First-principles data

CoPt$_{7}$ (I4/mmm); GGA-PBEsol (remark: not the ground state); DOS near E$_{F}$ (about ±0.4 eV): 1.458 states/eV per atom; largest local magnetic moment (spin contribution): 2.036 μ_B; highest Γ-point phonon frequency of the simulation cell: 213.2 cm⁻¹
NiPtSc$_{2}$Zn$_{4}$ (Amm2); r²SCAN+rVV10; DOS near E$_{F}$ (about ±0.4 eV): 0.499 states/eV per atom
hexagonal tungsten mononitride (P$\bar{6}$m2); GGA-PBEsol; DOS near E$_{F}$ (about ±0.4 eV): 0.503 states/eV per atom; VRH shear modulus G: 174.2 GPa; VRH Young's modulus: 457.2 GPa; elastic stiffness coefficient c$_{11}$: 681.0 GPa; elastic stiffness coefficient c$_{12}$: 207.3 GPa; elastic stiffness coefficient c$_{13}$: 289.4 GPa; vs experiment: WN (phase not stated): Young's modulus 390 GPa (single crystal)
Ca$_{6}$IrSr$_{2}$ (Fm$\bar{3}$m); optB88-vdW; DOS near E$_{F}$ (about ±0.4 eV): 0.906 states/eV per atom
La2Pt4InSi3 (C222); HISS; DOS near E$_{F}$ (about ±0.4 eV): 0.383 states/eV per atom
ordered Mn$_{8}$Si$_{0.5}$Ge$_{0.5}$ (C2/m); vdW-DF2; DOS near E$_{F}$ (about ±0.4 eV): 1.439 states/eV per atom; Mn$_{8}$Si–Mn$_{8}$Ge mixing energy (I4/mmm endmembers as reference): 1.689 meV/atom
HfZr2MoTe8 (C2/m); rev-vdW-DF2; DOS near E$_{F}$ (about ±0.4 eV): 0.553 states/eV per atom
InNi$_{6}$Sb (P4/mmm), neutral nickel monovacancy (next to 8 Ni and 4 Sb), 32-atom host supercell; HSE (remark: doubtful: the average over energy may be far from the value at the Fermi level itself, and can even change the other way); DOS near E$_{F}$ (about ±0.4 eV): 0.469 states/eV per atom
Ge2SnPbC2 (Imm2), 1 + 1 superlattice; GGA-PBEsol (remark: doubtful: the cells may differ in a second way, such as a distortion that only some of them made, so their differences needn't come from the stated change); DOS near E$_{F}$ (about ±0.4 eV): 0.270 states/eV per atom
Hf$_{2}$SeTe$_{5}$Zr (P3m1), niobium replacing hafnium (next to 6 Te), 1 in every 8 substituted; rVV10; DOS near E$_{F}$ (about ±0.4 eV): 0.331 states/eV per atom
MoTa$_{4}$ (P$\bar{1}$); LAK; DOS near E$_{F}$ (about ±0.4 eV): 0.893 states/eV per atom
Ag$_{10}$CuPd$_{7}$ (P1), two solute atoms far from each other; HSE; DOS near E$_{F}$ (about ±0.4 eV): 0.228 states/eV per atom